Simulation summary

- Mn₅Na₂K₃O₁₀ (No. 59): r2SCAN+U+rVV10 volume of the conventional unit cell 480.8 Å³, number of formula units Z 2
- Zr₂As₂TeSe (No. 44): rev-vdW-DF2 volume of the conventional unit cell 266.1 Å³, number of formula units Z 2
- Co₄Ti₃ (No. 139): GAM volume of the unit cell 187.1 Å³, number of atoms in the cell 14, volume per atom 13.37 Å³
- Ga4AlAs5 (Cm): GFN1-xTB (tight binding) volume of the conventional unit cell 471.8 Å³, number of atoms in the cell 20
- KCN (No. 9): PET-OMAD-S (machine-learned potential) conventional cell volume 269.9 Å³, number of formula units Z 4, volume per atom 22.49 Å³
- NiPbF₆ (No. 148): r2SCAN+U cell volume (hexagonal axes) 322.1 Å³, number of atoms in the cell 24
- ZrFe₂SrO₆ (No. 123): DFT-PBE unit cell volume (10 atoms) 107.5 Å³
- ordered In₀.₅Al₀.₅N (No. 156): DFT-PBEsol unit cell volume (4 atoms) 51.67 Å³
- Co₂LiGe (No. 225): DFT-PBEsol volume of the unit cell 168.1 Å³, number of formula units Z 4
- ZnRu₂V (No. 225): SCAN unit-cell volume 210.1 Å³, number of atoms in the cell 16
- As₂TeO₈ (No. 76): r2SCAN+rVV10 cell volume 524.5 Å³, number of atoms in the cell 44
- Se₅S (No. 1): rev-vdW-DF2 volume of the conventional unit cell 149.6 Å³, number of atoms in the cell 6, volume per atom 24.94 Å³
- Mg2Hg2Se3Te (P3m1): r2SCAN+D4 volume of the conventional unit cell (8 atoms) 234.4 Å³
- CdAgSr₂ (No. 11): DFT-PBEsol volume of the conventional unit cell 256.1 Å³, number of formula units Z 2
- AlInAu (No. 166): DFT-r2SCAN unit cell volume (hexagonal axes, 18 atoms) 372.4 Å³
- Mn₂HgMgTe₄ (No. 160): DFT-r2SCAN (remark: not the ground state) cell volume (hexagonal axes, 24 atoms) 802.3 Å³
- SnHgAg₂S₂TeSe (No. 1): DFT-r2SCAN unit cell volume 220.2 Å³, number of atoms in the cell 8
- Ga₁₆Cu₁₆Te₁₆SeS₁₅ (No. 1): r2SCANh conventional cell volume 1452 Å³, number of formula units Z 1
- RhZr₂Ge (No. 11): DFT-r2SCAN volume of the unit cell (8 atoms) 151.3 Å³
- FeAlTa2O8 (P2/m): r2SCAN+U unit-cell volume (Z = 1) 128.9 Å³, volume per atom 10.74 Å³
- Al₂Ga₂B₃As₇ (No. 160): MACE-MPA-0 (machine-learned potential) volume of the conventional unit cell (hexagonal axes, Z = 3) 809.8 Å³
- Al₃ZnCu₆ (No. 156): DFT-r2SCAN conventional cell volume (Z = 1) 141.1 Å³
- Mo₃TeSe₃ (No. 148): r2SCAN+rVV10 unit cell volume (hexagonal axes) 926.9 Å³, number of atoms in the cell 42
- TiNbN2 (P-6m2): DFT-PBEsol unit cell volume (Z = 1) 40.41 Å³
- MAX-phase GaMo₂C: DFT-PBEsol unit-cell volume 103.9 Å³, number of formula units Z 2
- Pb₂V₂O₁₁Se₂ (No. 2): DFT-PBEsol unit cell volume (Z = 2) 470.9 Å³, volume per atom 13.85 Å³
- MoNb₂CN₂ (No. 187): DFT-PBEsol cell volume V 63.42 Å³, number of formula units Z 1
- La2NiGaSb4 (P-4m2): DFT-PBE unit cell volume 204.6 Å³, number of atoms in the cell 8, volume per atom 25.57 Å³
- AlCoSi (No. 11): DFT-PBEsol cell volume V 80.06 Å³, number of formula units Z 2
- Zr3Nb2Si3C (Pc): DFT-r2SCAN unit-cell volume 296.1 Å³, number of formula units Z 2, volume per atom 16.45 Å³
- Ga₄Ag₄Mg (No. 161): DFT-PBE volume of the conventional unit cell (hexagonal axes, 54 atoms) 994.7 Å³
- MgTe (No. 160): DFT-PBEsol volume of the conventional unit cell (hexagonal axes) 801.1 Å³, number of formula units Z 12